DFT results

Formula & Space group & Case & Method & Remark & Result \\
\hline
orthorhombic BaCuAs2 & Cmcm, No. 63 & on the lattice of BaPdAs2 & r2SCAN & - & lowest optical phonon at the zone centre (negative if imaginary) 63.84 cm⁻¹ \\
monoclinic CdZnO2 & Cm, No. 8 & - & r2SCAN shifted to the HSE06 gap & - & theoretical onset above band gap 0.27 eV; onset of direct absorption at 10 per μm 2.36 eV; direct absorption at 589 nm 8.0 per μm; efficiency of an ideal solar cell 0.5 μm thick by direct absorption 24.7 % \\
tetragonal TiSnO4 & I-4m2, No. 119 & - & r2SCAN & - & electrons per atom (filled shells, Ti 3d) 1.9; band centre from the valence band top (filled shells, Ti 3d) -2.89 eV; electrons per atom (filled shells, Sn 5s) 0.6; band centre from the valence band top (filled shells, Sn 5s) -6.33 eV; electrons per atom (filled shells, Sn 5p) 0.8; band centre from the valence band top (filled shells, Sn 5p) -3.92 eV \\
CTe2 & Pbcn & - & GLLB-SC & doubtful & electron effective mass 0.78 electron masses \\